Calculated properties

Crystal  Symmetry  Method  Result
Rb2CuPS4  Fddd, no. 70  r2SCAN+rVV10  distance to the convex hull 68 meV atom⁻¹; cohesive energy 3.57 eV atom⁻¹; crystal density 3.11 g/cm³
CsNaMg2P2  P4mm  r2SCAN+rVV10  distance to the convex hull 46 meV atom⁻¹; cohesive energy 2.85 eV atom⁻¹; crystal density 2.76 g/cm³
K2ReBr4F2  C2/m  r2SCAN+rVV10  distance to the convex hull 33 meV atom⁻¹; cohesive energy 3.63 eV atom⁻¹; crystal density 4.41 g/cm³; formation energy per atom including spin-orbit coupling -1.676 eV atom⁻¹
CsK2OsO4  I-4m2, no. 119  r²SCAN  distance to the convex hull 35 meV atom⁻¹; cohesive energy 4.23 eV atom⁻¹; crystal density 4.85 g/cm³; formation energy per atom including spin-orbit coupling -1.496 eV atom⁻¹
C6H6AsBrO3  P21/c, no. 14  r2SCAN+rVV10  distance to the convex hull 245 meV atom⁻¹; cohesive energy 4.67 eV atom⁻¹; crystal density 2.45 g/cm³
C18H14ClN3  P-1, no. 2  r2SCAN+rVV10  distance to the convex hull 230 meV atom⁻¹; cohesive energy 5.20 eV atom⁻¹; crystal density 1.39 g/cm³
Cs2K3TlBr6  C2/m  r2SCAN+rVV10  distance to the convex hull 32 meV atom⁻¹; cohesive energy 3.10 eV atom⁻¹; crystal density 3.79 g/cm³; formation energy per atom including spin-orbit coupling -1.787 eV atom⁻¹
Na4Ce3NdS8  R-3m, no. 166  r²SCAN  distance to the convex hull 0.0 meV atom⁻¹; crystal density 3.82 g/cm³; net magnetic moment excluding Nd 4f moments 1 μB per formula unit